First-principles data

Compound, Space group, System, Functional, Remark, Result
Ti3SbTe3, P63/m, -, HSE06, -, largest absolute integrated magnetization in any Ti atomic sphere 0.83 Bohr magnetons
BaYBSe4, "P21/m, monoclinic", "lanthanum-for-barium substitution, 1 in every 8 substituted", HSE06, -, substitution energy E_sub 1.4 eV
BaO (barium oxide), "Pm-3n, cubic", -, r2SCAN+rVV10, -, stiffness coefficient c11 64.0 GPa; stiffness coefficient c12 35.5 GPa; stiffness coefficient c44 3.1 GPa
CsTmZnSe3, "Cmcm, orthorhombic", zinc vacancy, HSE06, 4f levels left out, trap level E_t − E_v (0/-2) 0.92 eV; trap depth E_c − E_t (0/-2) 2.14 eV
Y3Ir2PtSn3, "P-62m, hexagonal", -, r2SCAN, -, V/N 21 Å³ per atom
TlSnAsF6, "P3, trigonal", -, r2SCAN+rVV10, -, V/N 17 Å³ per atom
WNi6Rh, "I4/mmm, tetragonal", -, r2SCAN + SOC, -, orbital contribution to the Rh magnetic moment with spins oriented along the c axis -0.002 Bohr magnetons; orbital moment per Rh atom (M ∥ a) 0.003 Bohr magnetons
K2(SH)(SeH), "Pm, monoclinic", -, r2SCAN, -, shortest H–S bond length 1.35 Å; shortest H–Se bond length 1.47 Å; shortest K–S bond length 3.29 Å